Computed values

crystal, method, result
Sn incorporated into Al27Ga21N48, HSE (32% exact exchange) with Kumagai-Oba charge correction, depth of the (+/−) level 0.357 eV; correlation energy (U) -0.230 eV; energy for optical ionization 1.85 eV
Sn in Al30Ga16B2N48 at +1% strain, "VASP (PBEsol, Makov-Payne)", depth of the (+/−) level -0.307 eV; correlation energy (U) 0.718 eV